Task: estimate the r2SCAN+rVV10 result for Sr2Pd2Bi3 in Cmcm.
Answer: (ρλ)_max (worst transport axis) 54.1 ×10⁻¹⁶ Ω m²

Task: estimate the DFT (r2SCAN) result for V5Al8 in Cm.
Answer: (ρλ)_max (worst transport axis) 55.7 ×10⁻¹⁶ Ω m² and spin polarization P of the electric current -14 %

Q: What does DFT (r2SCAN) give for Zn12Bi in I4/mmm?
A: The (ρλ)_max (worst transport axis) is 11.0 ×10⁻¹⁶ Ω m².

Q: What does DFT (r2SCAN) give for Y3Mg7Ru in P63/mmc?
A: The (ρλ)_max (worst transport axis) is 26.9 ×10⁻¹⁶ Ω m².

Task: estimate the DFT (r2SCAN) result for BaCa3Pd in Cm.
Answer: (ρλ)_max (worst transport axis) 45.7 ×10⁻¹⁶ Ω m² and spin polarization P of the electric current 1 %

Q: What does DFT (r2SCAN) give for VPd9Cu2 in P4/mmm?
A: The (ρλ)_max (worst transport axis) is 18.7 ×10⁻¹⁶ Ω m².

Task: estimate the DFT (r2SCAN) result for La2RhAu3Ge4 in P-4m2.
Answer: (ρλ)_max (worst transport axis) 24.9 ×10⁻¹⁶ Ω m²

Q: What does DFT (r2SCAN) give for Ir2HfAl in I4/mmm?
A: The (ρλ)_max (worst transport axis) is 250 ×10⁻¹⁶ Ω m².

Task: estimate the DFT (r2SCAN) result for Ag7S5 in C2/m.
Answer: (ρλ)_max (worst transport axis) 157 ×10⁻¹⁶ Ω m²

Q: What does DFT (r2SCAN) give for Y2GaAl2 in C2/m?
A: The (ρλ)_max (worst transport axis) is 37.6 ×10⁻¹⁶ Ω m² and the spin polarization P of the electric current is 12 %.

Q: What does DFT (r2SCAN) give for In6SnBi in P4/mmm?
A: The (ρλ)_max (worst transport axis) is 11.4 ×10⁻¹⁶ Ω m².

Q: What does DFT (r2SCAN) give for RhNb3Te6 in P6322?
A: The (ρλ)_max (worst transport axis) is 65.9 ×10⁻¹⁶ Ω m².

Q: What does DFT (r2SCAN) give for BaMg12 in I4/mmm?
A: The (ρλ)_max (worst transport axis) is 26.9 ×10⁻¹⁶ Ω m².

Q: What does DFT (r2SCAN) give for ScHfNi2 in Amm2?
A: The (ρλ)_max (worst transport axis) is 16.9 ×10⁻¹⁶ Ω m².

Task: estimate the DFT (r2SCAN) result for WNi in P21/m.
Answer: (ρλ)_max (worst transport axis) 13.5 ×10⁻¹⁶ Ω m²

Task: estimate the DFT (r2SCAN) result for HfTi2C3 in Immm.
Answer: (ρλ)_max (worst transport axis) 25.8 ×10⁻¹⁶ Ω m²

Task: estimate the DFT (r2SCAN) result for ScZnGe in Pnma.
Answer: (ρλ)_max (worst transport axis) 23.1 ×10⁻¹⁶ Ω m²

Task: estimate the DFT (r2SCAN) result for Sc2IrZn in P4/mmm.
Answer: (ρλ)_max (worst transport axis) 15.8 ×10⁻¹⁶ Ω m²

Q: What does DFT (r2SCAN) give for LiPdAu2O4 in C2/m?
A: The (ρλ)_max (worst transport axis) is 59.7 ×10⁻¹⁶ Ω m².

Q: What does DFT (r2SCAN) give for TiNb3V8 in P3m1?
A: The (ρλ)_max (worst transport axis) is 18.5 ×10⁻¹⁶ Ω m².

Q: What does DFT (r2SCAN) give for AgAu14Sn in P4/mmm?
A: The (ρλ)_max (worst transport axis) is 11.7 ×10⁻¹⁶ Ω m².

Task: estimate the DFT (r2SCAN) result for Sr2Mg3Zn4 in Cmce.
Answer: (ρλ)_max (worst transport axis) 22.5 ×10⁻¹⁶ Ω m²

Task: estimate the r2SCAN+rVV10 result for GaSn4Te5 in Immm.
Answer: (ρλ)_max (worst transport axis) 26.4 ×10⁻¹⁶ Ω m²

Q: What does DFT (r2SCAN) give for Pd9ZnAl2 in P4/mmm?
A: The (ρλ)_max (worst transport axis) is 9.79 ×10⁻¹⁶ Ω m².

Task: estimate the DFT (r2SCAN) result for Er2Fe2Si2C in C2/m.
Answer: (ρλ)_max (worst transport axis) 66.1 ×10⁻¹⁶ Ω m²

Q: What does DFT (r2SCAN) give for MnPd6Ag3 in P21/m?
A: The (ρλ)_max (worst transport axis) is 25.9 ×10⁻¹⁶ Ω m².

Task: estimate the DFT (r2SCAN) result for CaSc3Ga4 in P4/mmm.
Answer: (ρλ)_max (worst transport axis) 18.4 ×10⁻¹⁶ Ω m²

Task: estimate the DFT (r2SCAN) result for Ti2Co2Ga in P4/mbm.
Answer: (ρλ)_max (worst transport axis) 13.1 ×10⁻¹⁶ Ω m²

Q: What does r2SCAN+rVV10 give for BaScSb in I4/mmm?
A: The (ρλ)_max (worst transport axis) is 177 ×10⁻¹⁶ Ω m² and the spin polarization P of the electric current is 54 %.

Task: estimate the DFT (r2SCAN) result for MgIn2Sn6 in C2/m.
Answer: (ρλ)_max (worst transport axis) 340 ×10⁻¹⁶ Ω m²

Q: What does DFT (r2SCAN) give for Mg8AuGa2 in Immm?
A: The (ρλ)_max (worst transport axis) is 17.9 ×10⁻¹⁶ Ω m².

Task: estimate the DFT (r2SCAN) result for Sc2TaRu3 in P4/mmm.
Answer: (ρλ)_max (worst transport axis) 21.7 ×10⁻¹⁶ Ω m²